Calculated properties

We ran r2SCAN+U on Mn2 O4 Zn1 [No. 88] and found that its maximum altermagnetic spin splitting is 0.50 eV, its average AM spin splitting is 0.176 eV and its altermagnetic (AM) stabilisation energy ΔE = min(E_non-AM) − min(EAM) is 3.8 meV per magnetic atom.

When antifluorite Rb2Se [No. 225] ((001)-plane biaxial strain: +1.2%) is calculated with GGA-PBEsol (remark: doubtful), the direction-averaged hole mass mh (harmonic mean) is 2.373 mₑ.

We ran r²SCAN on Cd1 Pd5 Se1 [No. 123] and found that its crystallographic density Dx is 10.47 g/cm³, its E_hull (compound itself excluded from the hull) is -31 meV per atom, its cohesive energy (E_coh) is 3.76 eV/atom and its N(EF) is 0.34 per eV per atom.

When Cl6 Cs2 K1 Lu1 [No. 225] is calculated with r2SCAN+rVV10, the cell volume per atom is 33.0 A^3/atom.

When N3 Na1 Si1 Zr1 [No. 63] is calculated with GGA-PBE, the crystallographic density Dx is 3.61 g/cm³, the E_hull (compound itself excluded from the hull) is 259 meV per atom and the cohesive energy (E_coh) is 5.49 eV/atom.

We ran GGA-PBEsol on MoP [P-6m2] and found that its basal-plane ρλ is 12.44 10⁻¹⁶ Ω m² and its (ρλ)_c is 9.024 10⁻¹⁶ Ω m².

We ran PBE+D3(BJ) on a neutral Se-site vacancy (V(Se)) (site 1 of 3) in S1 Se3 Ta1 W1 [No. 156] (24-atom host supercell, chemical potentials taken from the elemental phases) and found that its defect formation energy is 2.74 eV.

We ran GGA-PBE on Cu1 S8 Se1 [No. 5] and found that its crystallographic density Dx is 1.74 g/cm³, its E_hull (compound itself excluded from the hull) is 68 meV per atom and its cohesive energy (E_coh) is 3.03 eV/atom.

We ran GGA-PBE on La2 Mg1 O4 [No. 139] (remark: doubtful: it includes the strain energy of another functional's geometry) and found that its formation energy from the elements is -3.12 eV/atom.

We ran r2SCAN, quasi-harmonic to first order on Rb4OBr2 [I4/mmm] and found that its r²SCAN orientation-averaged coefficient of linear thermal expansion at 300 K is 42.1 10⁻⁶/K, its thermodynamic Gruneisen parameter γth at T = 300 K from the r2SCAN meta-GGA is 1.72 and its (∂P/∂T)_V at 300 K (r2SCAN) is 1.89 MPa/K.

When beryllium-doped GaP containing 20 mol% InP, with a dopant concentration of 10^17.6 cm⁻³, after growth in 10^−1 bar of hydrogen at 720 °C and anion share 1 followed by annealing at 550 °C is calculated with VASP (PBEsol) (remark: in holes, at the solubility limit), the log10 doping limit (cm⁻³) is 18.81.

When BiCuOSe [P4/nmm] is calculated with r2SCAN+rVV10, the modulus of elasticity in shear is 37 GPa and the Young's modulus is 97 GPa. Experiment gives it a Young's modulus of 76.5 GPa (298 K).

We ran GGA-PBEsol on La5ThTl2 [P4/mmm] and found that its magnetic moment is 0.00 μB per atom.

We ran r2SCAN+rVV10 on β-AgI and found that its calculated EP at the smallest direct gap is 3.86 eV.

We ran LDA on a two-dimensional (2D) nanosheet of Pd1 Pt1 S2 Se2 [No. 2] (2 monolayers) and found that its cleaving energy is 0.41 J/m^2.

We ran r²SCAN on Al5 Au1 W2 [No. 123] (remark: doubtful) and found that its DOS within ~0.2 eV of EF is 0.159 states/eV per atom.